DFT results

| Formula | Symmetry | System | Method | Optical constant n of the film at a wavelength of 248 nm | k_film(248 nm) |
|---|---|---|---|---|---|
| monoclinic V3NbO10 | Pc | gap: HSE06, wavelength: 248, period: 100, width: 27, height: 150 | r²SCAN+U with the gap of HSE06, with independent particles | 2.82 | 1.56 |